When orthorhombic MgSnSbAs (space group I2₁2₁2₁, no. 24) is calculated with r2SCAN, the unit-cell volume (Z = 4) is 496.0 Å³.
When MoTaW2 (space group P4/mmm) is calculated with PBEsol, the unit-cell volume (Z = 1) is 63.88 Å³.
When orthorhombic sodium orthonitrate (space group Pbca, no. 61) is calculated with r2SCAN, the unit-cell volume is 738.6 Å³ and the number of atoms in the cell is 64.
When trigonal TaWSSe₃ (space group P3̄m1, no. 164) is calculated with LDA, the unit-cell volume is 235.9 Å³, the number of formula units Z is 2 and the volume per atom is 19.66 Å³.
We ran SevenNet-0 (machine-learned potential) on tetragonal Nb₂Mo₃ intermetallic (space group I4/mmm, no. 139) and found that its unit-cell volume is 168.5 Å³, its number of atoms in the cell is 10 and its volume per atom is 16.85 Å³.
When orthorhombic CaLuAlO₄ (calcium lutetium aluminum oxide) (space group Aem2, no. 39) is calculated with r2SCAN, the unit-cell volume is 309.1 Å³ and the number of formula units Z is 4.
When MgZnO2 (space group P3m1) is calculated with r2SCAN, the unit-cell volume is 47.29 Å³ and the number of atoms in the cell is 4.
When hexagonal ThPtIn intermetallic (space group P6̄2m, no. 189) is calculated with PBEsol, the unit-cell volume (Z = 3) is 203.5 Å³ and the volume per atom is 22.61 Å³.
When triclinic Na₄Ga₄As₃P (space group P1, no. 1) is calculated with PET-OMAD-S (machine-learned potential), the unit-cell volume is 270.2 Å³ and the number of formula units Z is 1.
When monoclinic InGa₃Al₂P₆ (indium gallium aluminum phosphide) (space group C2, no. 5) is calculated with r²SCAN+D3(BJ)-ATM, the unit-cell volume is 503.5 Å³ and the number of atoms in the cell is 24.
When ScHfN2 (space group R-3m) is calculated with r2SCAN, the unit-cell volume (hexagonal axes) is 137.6 Å³ and the number of atoms in the cell is 12.
When Sc2OsNi (space group P4/mmm) is calculated with OFR2, the unit-cell volume is 63.48 Å³, the number of atoms in the cell is 4 and the volume per atom is 15.87 Å³.
When orthorhombic Ca₃Zn₂Al₉ intermetallic (space group Immm, no. 71) is calculated with r2SCAN, the unit-cell volume (28 atoms) is 552.4 Å³.
We ran r²SCAN+rVV10 on monoclinic Cs₂Ag₂US₄ (cesium silver uranium sulfide) (space group C2/m, no. 12) and found that its unit-cell volume (18 atoms) is 483.1 Å³.
When orthorhombic HfZr₂Pt₄Bi₄ intermetallic (space group Aem2, no. 39) is calculated with PBEsol, the unit-cell volume is 1061 Å³ and the number of atoms in the cell is 44.
We ran MACE-MPA-0 (machine-learned potential) on tetragonal Ni₈Cd intermetallic (space group I4/mmm, no. 139) and found that its unit-cell volume (18 atoms) is 212.9 Å³.
When monoclinic Fe₅Co₂MnPtNi (space group Pm, no. 6) is calculated with MACE-MPA-0 (machine-learned potential), the unit-cell volume (Z = 1) is 121.8 Å³ and the volume per atom is 12.18 Å³.
When monoclinic Zr₂FeSi₂ (zirconium iron silicide) (space group C2/m, no. 12) is calculated with SevenNet-0 (machine-learned potential), the unit-cell volume is 324.0 Å³ and the number of formula units Z is 4.
When Be5STe4 (space group Imm2) is calculated with HSE06, the unit-cell volume is 410.9 Å³ and the number of formula units Z is 2.
We ran r2SCAN on orthorhombic Mn₂FePt₅ intermetallic (space group Cmmm, no. 65) and found that its unit-cell volume (16 atoms) is 235.2 Å³.
We ran SevenNet-0 (machine-learned potential) on HgBe3S4 (space group P3m1) and found that its unit-cell volume (Z = 1) is 136.0 Å³.
We ran PET-MAD-S 1.6 (machine-learned potential) on tetragonal Li₃TlTe₂Se (space group P4/mmm, no. 123) and found that its unit-cell volume is 201.5 Å³ and its number of atoms in the cell is 7.
When RuIrSn6 (space group P-1) is calculated with r2SCAN, the unit-cell volume (80 atoms) is 1804 Å³.
We ran MACE-MPA-0 (machine-learned potential) on tetragonal NbRu₃Co₂Al₄ intermetallic (space group P4mm, no. 99) and found that its unit-cell volume is 135.3 Å³ and its number of formula units Z is 1.